crystal & symmetry & functional & result \\
\hline
rhombohedral Rh$_{2}$PtTi$_{4}$ & R$\bar{3}$m, No. 166 & PBEsol & unit cell volume (hexagonal axes, 21 atoms) 330.5 Å³ \\
ScOs4Al8 & I4/mmm & r2SCAN & unit cell volume 380.6 Å³; number of atoms in the cell 26 \\
tetragonal LaZr$_{2}$Ir$_{2}$ & I4/mmm, No. 139 & r2SCAN & unit cell volume 228.4 Å³; number of atoms in the cell 10; volume per atom 22.84 Å³ \\
orthorhombic Nb$_{12}$In$_{3}$Sb & Pmmm, No. 47 & r2SCAN & unit cell volume (Z = 1) 298.2 Å³ \\
ordered Ba$_{0.5}$Ca$_{0.5}$O$_2$ & #65 & r2SCAN & unit cell volume (12 atoms) 175.0 Å³ \\
tetragonal Ti$_{2}$MnPt$_{2}$CoAl$_{2}$ & P$\bar{4}$m2, No. 115 & PBEsol & unit cell volume (8 atoms) 107.9 Å³ \\
cubic Zn$_{4}$SO$_{3}$ & P$\bar{4}$3m, No. 215 & SevenNet-0 (machine-learned potential) & unit cell volume (8 atoms) 112.9 Å³ \\
rutile cobaltous fluoride & - & r2SCAN+U & unit cell volume (Z = 2) 70.14 Å³ \\
orthorhombic Tl$_{4}$Ag$_{3}$AuTi$_{2}$Te$_{8}$ & P222, No. 16 & r2SCAN+rVV10 & unit cell volume (18 atoms) 561.2 Å³ \\
orthorhombic AgNa$_{4}$Cl$_{5}$ & Immm, No. 71 & LDA & unit cell volume (20 atoms) 402.2 Å³ \\
hexagonal Mo$_{2}$Co$_{3}$Ag & P$\bar{6}$m2, No. 187 & PBEsol & unit cell volume 78.20 Å³; number of atoms in the cell 6 \\
rhombohedral scandium trialuminide & R$\bar{3}$m, No. 166 & revTPSS & unit cell volume (hexagonal axes) 203.3 Å³; number of atoms in the cell 12 \\